Simulation summary

compound & space group & method & result \\
\hline
Ba2CrPaS6 & P21/c & r2SCAN meta-GGA & average Bader charge of Ba 1.54 e; average Bader charge of Cr 1.45 e; average Bader charge of Pa 2.29 e; average Bader charge of S -1.14 e \\
Y3Zn3In2 & Cmcm & r2SCAN meta-GGA & average Bader charge of Y 1.55 e; average Bader charge of Zn -0.96 e; average Bader charge of In -0.88 e \\
trigonal CsPbHoCl6 & P312, no. 149 & r²SCAN+rVV10 & average Bader charge of Cs 0.90 e; average Bader charge of Pb 1.35 e; average Bader charge of Ho 2.13 e; average Bader charge of Cl -0.73 e \\
triclinic C12H8CuN5S2 & P-1, no. 2 & r²SCAN+rVV10 & average Bader charge of Cu 0.80 e; average Bader charge of C 0.45 e; average Bader charge of N -1.39 e; average Bader charge of H 0.09 e; average Bader charge of S 0.05 e \\
orthorhombic YSc & Pnma, no. 62 & r2SCAN meta-GGA & average Bader charge of Y 0.46 e; average Bader charge of Sc -0.46 e \\
MgNiPdGa & F-43m & r2SCAN meta-GGA & average Bader charge of Mg 1.60 e; average Bader charge of Ni -0.59 e; average Bader charge of Pd -1.17 e; average Bader charge of Ga 0.16 e \\
orthorhombic Sc5Rh2In4 & Pbam, no. 55 & r2SCAN meta-GGA & average Bader charge of Sc 1.46 e; average Bader charge of Rh -1.75 e; average Bader charge of In -0.96 e \\
orthorhombic MgPt2Cu & Cmmm, no. 65 & r2SCAN meta-GGA & average Bader charge of Mg 1.63 e; average Bader charge of Pt -0.97 e; average Bader charge of Cu 0.32 e \\
Ba3Ag4Zn2 & C2/m & r2SCAN meta-GGA & average Bader charge of Ba 1.23 e; average Bader charge of Ag -0.75 e; average Bader charge of Zn -0.34 e \\
CuMn5O12 & C2/m & r²SCAN+U+rVV10 & average Bader charge of Cu 1.44 e; average Bader charge of Mn 1.99 e; average Bader charge of O -0.95 e \\
triclinic TlPuO3(SeO3) & P1, no. 1 & r²SCAN+U & average Bader charge of Tl 0.89 e; average Bader charge of Pu 2.77 e; average Bader charge of Se 2.06 e; average Bader charge of O -0.95 e \\
monoclinic Y6Sb3PSe2 & C2/m, no. 12 & r²SCAN+rVV10 & average Bader charge of Y 1.75 e; average Bader charge of Sb -1.78 e; average Bader charge of P -2.04 e; average Bader charge of Se -1.55 e \\
tetragonal In4GaSn & P4/mmm, no. 123 & r2SCAN meta-GGA & average Bader charge of In 0.07 e; average Bader charge of Ga -0.15 e; average Bader charge of Sn -0.14 e \\
Ge3Te4 & C2/m & r²SCAN+rVV10 & average Bader charge of Ge 0.43 e; average Bader charge of Te -0.32 e \\
ZnAl2Se4 & Fd-3m & r2SCAN meta-GGA & average Bader charge of Zn 0.85 e; average Bader charge of Al 2.25 e; average Bader charge of Se -1.34 e \\
monoclinic BaIn2F8 & C2/m, no. 12 & r2SCAN meta-GGA & average Bader charge of Ba 1.75 e; average Bader charge of In 2.23 e; average Bader charge of F -0.78 e \\
monoclinic Cs2AgU2S6 & C2/m, no. 12 & r²SCAN+rVV10 & average Bader charge of Cs 0.82 e; average Bader charge of Ag 0.50 e; average Bader charge of U 2.16 e; average Bader charge of S -1.08 e \\
orthorhombic La3Rh3Si2 & Pnma, no. 62 & r2SCAN meta-GGA & average Bader charge of La 1.39 e; average Bader charge of Rh -1.33 e; average Bader charge of Si -0.09 e \\
tetragonal NbNi9Ge2 & P4/mmm, no. 123 & r2SCAN meta-GGA & average Bader charge of Nb 1.29 e; average Bader charge of Ni -0.18 e; average Bader charge of Ge 0.17 e \\
orthorhombic Y3Sc2Ag3 & Immm, no. 71 & r2SCAN meta-GGA & average Bader charge of Y 1.45 e; average Bader charge of Ag -1.81 e \\
orthorhombic Ba3La2Cr2Ti3O15 & Cmmm, no. 65 & r²SCAN+U & average Bader charge of Ba 1.57 e; average Bader charge of La 2.17 e; average Bader charge of Cr 1.87 e; average Bader charge of Ti 2.36 e; average Bader charge of O -1.32 e \\
trigonal Ac4O2Se3F2 & P-3m1, no. 164 & r2SCAN meta-GGA & average Bader charge of Ac 2.19 e; average Bader charge of O -1.47 e; average Bader charge of Se -1.37 e; average Bader charge of F -0.86 e \\
rhombohedral Zn4FeSe5 & R3m, no. 160 & r2SCAN meta-GGA & average Bader charge of Zn 0.83 e; average Bader charge of Fe 0.96 e; average Bader charge of Se -0.86 e \\
C8H10CuN6S2 & P-1 & r²SCAN+rVV10 & average Bader charge of Cu 1.17 e; average Bader charge of C 0.46 e; average Bader charge of N -1.19 e; average Bader charge of H 0.19 e; average Bader charge of S 0.19 e \\